TiSnO4 (space group I-4m2, #119), p-type carriers; r2SCAN with spin–orbit coupling; thermopower S with 1e+18 carriers/cm³ at 900 K 853 μV K⁻¹; thermopower S with 1e+19 carriers/cm³ at 900 K 655 μV K⁻¹; thermopower S with 1e+20 carriers/cm³ at 900 K 457 μV K⁻¹; thermopower S with 1e+21 carriers/cm³ at 900 K 259 μV K⁻¹
LiSrN (space group P4_2/mmc, #131), conduction electrons; HSE06 with spin–orbit coupling; thermopower S with 1e+18 carriers/cm³ at 900 K -471 μV K⁻¹; thermopower S with 1e+19 carriers/cm³ at 900 K -278 μV K⁻¹; thermopower S with 1e+20 carriers/cm³ at 900 K -112 μV K⁻¹
Ta2Pt3S8 (space group Pbam, #55), conduction electrons; r2SCAN with spin–orbit coupling (remark: The undoped crystal's own electrons and holes change the coefficient by 10 μV/K or more up to 10¹⁹ per cm³ at 900 K, and the second set's often at heavier doping and lower temperature too. Those values hang on the gap, and on giving electrons and holes the same relaxation time. r2SCAN usually makes a gap too narrow); thermopower S with 1e+18 carriers/cm³ at 900 K -406 μV K⁻¹; thermopower S with 1e+19 carriers/cm³ at 900 K -452 μV K⁻¹; thermopower S with 1e+20 carriers/cm³ at 900 K -268 μV K⁻¹; thermopower S with 1e+21 carriers/cm³ at 900 K -83 μV K⁻¹
AuInS (space group P2_1/c, #14), conduction electrons; HSE06 with spin–orbit coupling; thermopower S with 1e+18 carriers/cm³ at 900 K -652 μV K⁻¹; thermopower S with 1e+19 carriers/cm³ at 900 K -455 μV K⁻¹; thermopower S with 1e+20 carriers/cm³ at 900 K -261 μV K⁻¹; thermopower S with 1e+21 carriers/cm³ at 900 K -99 μV K⁻¹
BaGaNbO5 (space group C2/c, #15), p-type carriers; r2SCAN with spin–orbit coupling; thermopower S with 1e+18 carriers/cm³ at 900 K 835 μV K⁻¹; thermopower S with 1e+19 carriers/cm³ at 900 K 636 μV K⁻¹; thermopower S with 1e+20 carriers/cm³ at 900 K 438 μV K⁻¹; thermopower S with 1e+21 carriers/cm³ at 900 K 244 μV K⁻¹
HfZr2N4 (space group Cmcm), holes; r2SCAN with spin–orbit coupling (remark: The undoped crystal's own electrons and holes change the coefficient by 10 μV/K or more up to 10¹⁸ per cm³ at 300 K, up to 10¹⁹ at 600 K and up to 10²⁰ at 900 K, and the second set's often at heavier doping and lower temperature too. Those values, of which some even have their sign reversed, hang on the gap, and on giving electrons and holes the same relaxation time. r2SCAN usually makes a gap too narrow. HSE06 gives these bands a gap of 0.71 eV); thermopower S with 1e+18 carriers/cm³ at 900 K -47 μV K⁻¹; thermopower S with 1e+19 carriers/cm³ at 900 K 2 μV K⁻¹; thermopower S with 1e+20 carriers/cm³ at 900 K 228 μV K⁻¹; thermopower S with 1e+21 carriers/cm³ at 900 K 124 μV K⁻¹
ordered ZnSiAs0.5P1.5 (space group C2, #5), p-type carriers; HSE06 with spin–orbit coupling; thermopower S with 1e+18 carriers/cm³ at 900 K 680 μV K⁻¹; thermopower S with 1e+19 carriers/cm³ at 900 K 482 μV K⁻¹; thermopower S with 1e+20 carriers/cm³ at 900 K 294 μV K⁻¹; thermopower S with 1e+21 carriers/cm³ at 900 K 136 μV K⁻¹
SrMgSi (space group Pnma, #62), conduction electrons; HSE06 with spin–orbit coupling; thermopower S with 1e+18 carriers/cm³ at 900 K -90 μV K⁻¹; thermopower S with 1e+19 carriers/cm³ at 900 K -218 μV K⁻¹; thermopower S with 1e+20 carriers/cm³ at 900 K -235 μV K⁻¹; thermopower S with 1e+21 carriers/cm³ at 900 K -123 μV K⁻¹
Ca3SiO4Br2 (space group P-1, #2), conduction electrons; HSE06 with spin–orbit coupling; thermopower S with 1e+18 carriers/cm³ at 900 K -517 μV K⁻¹; thermopower S with 1e+19 carriers/cm³ at 900 K -321 μV K⁻¹; thermopower S with 1e+20 carriers/cm³ at 900 K -145 μV K⁻¹
Cd2Ta2O7 (cadmium pyrotantalate) (space group Fd-3m, #227), p-type carriers; HSE06 with spin–orbit coupling; thermopower S with 1e+18 carriers/cm³ at 900 K 840 μV K⁻¹; thermopower S with 1e+19 carriers/cm³ at 900 K 642 μV K⁻¹; thermopower S with 1e+20 carriers/cm³ at 900 K 443 μV K⁻¹; thermopower S with 1e+21 carriers/cm³ at 900 K 244 μV K⁻¹
InGaTe3 (space group Cc), holes; r2SCAN with spin–orbit coupling (remark: The undoped crystal's own electrons and holes change the coefficient by 10 μV/K or more up to 10¹⁸ per cm³ at 900 K, and the second set's often at heavier doping and lower temperature too. Those values hang on the gap, and on giving electrons and holes the same relaxation time. r2SCAN usually makes a gap too narrow. HSE06 gives these bands a gap of 1.18 eV); thermopower S with 1e+18 carriers/cm³ at 900 K 352 μV K⁻¹; thermopower S with 1e+19 carriers/cm³ at 900 K 391 μV K⁻¹; thermopower S with 1e+20 carriers/cm³ at 900 K 217 μV K⁻¹; thermopower S with 1e+21 carriers/cm³ at 900 K 90 μV K⁻¹
BaCuScSe3 (space group Cmcm), holes; HSE06 with spin–orbit coupling; thermopower S with 1e+18 carriers/cm³ at 900 K 609 μV K⁻¹; thermopower S with 1e+19 carriers/cm³ at 900 K 413 μV K⁻¹; thermopower S with 1e+20 carriers/cm³ at 900 K 232 μV K⁻¹; thermopower S with 1e+21 carriers/cm³ at 900 K 91 μV K⁻¹
Sr3Te2S (space group P-3m1, #164), conduction electrons; r2SCAN with spin–orbit coupling; thermopower S with 1e+18 carriers/cm³ at 900 K -632 μV K⁻¹; thermopower S with 1e+19 carriers/cm³ at 900 K -434 μV K⁻¹; thermopower S with 1e+20 carriers/cm³ at 900 K -241 μV K⁻¹; thermopower S with 1e+21 carriers/cm³ at 900 K -81 μV K⁻¹
IrSiTe (space group P2_1/c, #14), p-type carriers; HSE06 with spin–orbit coupling; thermopower S with 1e+18 carriers/cm³ at 900 K 724 μV K⁻¹; thermopower S with 1e+19 carriers/cm³ at 900 K 526 μV K⁻¹; thermopower S with 1e+20 carriers/cm³ at 900 K 331 μV K⁻¹; thermopower S with 1e+21 carriers/cm³ at 900 K 152 μV K⁻¹
NaPF6 (sodium hexafluorophosphate) (space group Fm-3m, #225), p-type carriers; HSE06 with spin–orbit coupling (remark: The holes are so heavy that they may hop rather than move in bands, which the calculation assumes); thermopower S with 1e+18 carriers/cm³ at 900 K 918 μV K⁻¹; thermopower S with 1e+19 carriers/cm³ at 900 K 720 μV K⁻¹; thermopower S with 1e+20 carriers/cm³ at 900 K 521 μV K⁻¹; thermopower S with 1e+21 carriers/cm³ at 900 K 322 μV K⁻¹
MgPdF6 (space group R-3), electrons; HSE06 with spin–orbit coupling (remark: The electrons are so heavy that they may hop rather than move in bands, which the calculation assumes); thermopower S with 1e+18 carriers/cm³ at 900 K -868 μV K⁻¹; thermopower S with 1e+19 carriers/cm³ at 900 K -669 μV K⁻¹; thermopower S with 1e+20 carriers/cm³ at 900 K -471 μV K⁻¹; thermopower S with 1e+21 carriers/cm³ at 900 K -272 μV K⁻¹
Sr4PdO6 (space group R-3c, #167), conduction electrons; HSE06 with spin–orbit coupling; thermopower S with 1e+18 carriers/cm³ at 900 K -827 μV K⁻¹; thermopower S with 1e+19 carriers/cm³ at 900 K -628 μV K⁻¹; thermopower S with 1e+20 carriers/cm³ at 900 K -430 μV K⁻¹; thermopower S with 1e+21 carriers/cm³ at 900 K -230 μV K⁻¹
AlSe (aluminum monoselenide) (space group P6_3/mmc, #194), p-type carriers; HSE06 with spin–orbit coupling; thermopower S with 1e+18 carriers/cm³ at 900 K 628 μV K⁻¹; thermopower S with 1e+19 carriers/cm³ at 900 K 429 μV K⁻¹; thermopower S with 1e+20 carriers/cm³ at 900 K 232 μV K⁻¹
Sb2Te2Se (space group R3m, #160), p-type carriers; HSE06 with spin–orbit coupling; thermopower S with 1e+19 carriers/cm³ at 900 K 225 μV K⁻¹; thermopower S with 1e+20 carriers/cm³ at 900 K 248 μV K⁻¹; thermopower S with 1e+21 carriers/cm³ at 900 K 101 μV K⁻¹
KCaCl3 (space group Pm-3m), electrons; r2SCAN with spin–orbit coupling; thermopower S with 1e+18 carriers/cm³ at 900 K -540 μV K⁻¹; thermopower S with 1e+19 carriers/cm³ at 900 K -343 μV K⁻¹; thermopower S with 1e+20 carriers/cm³ at 900 K -161 μV K⁻¹
K2Si4O9 (potassium tetrasilicate) (space group P6_3/m, #176), p-type carriers; r2SCAN with spin–orbit coupling; thermopower S with 1e+18 carriers/cm³ at 900 K 800 μV K⁻¹; thermopower S with 1e+19 carriers/cm³ at 900 K 602 μV K⁻¹; thermopower S with 1e+20 carriers/cm³ at 900 K 403 μV K⁻¹; thermopower S with 1e+21 carriers/cm³ at 900 K 205 μV K⁻¹
LaYO2Te (space group I4mm, #107), conduction electrons; r2SCAN with spin–orbit coupling; thermopower S with 1e+18 carriers/cm³ at 900 K -779 μV K⁻¹; thermopower S with 1e+19 carriers/cm³ at 900 K -581 μV K⁻¹; thermopower S with 1e+20 carriers/cm³ at 900 K -382 μV K⁻¹; thermopower S with 1e+21 carriers/cm³ at 900 K -177 μV K⁻¹
cubic barium calcium tungstate, p-type carriers; HSE06 with spin–orbit coupling; thermopower S with 1e+18 carriers/cm³ at 900 K 855 μV K⁻¹; thermopower S with 1e+19 carriers/cm³ at 900 K 656 μV K⁻¹; thermopower S with 1e+20 carriers/cm³ at 900 K 458 μV K⁻¹; thermopower S with 1e+21 carriers/cm³ at 900 K 259 μV K⁻¹
ZnAl2Te3Se (space group P1, #1), conduction electrons; HSE06 with spin–orbit coupling; thermopower S with 1e+18 carriers/cm³ at 900 K -554 μV K⁻¹; thermopower S with 1e+19 carriers/cm³ at 900 K -361 μV K⁻¹; thermopower S with 1e+20 carriers/cm³ at 900 K -200 μV K⁻¹; thermopower S with 1e+21 carriers/cm³ at 900 K -104 μV K⁻¹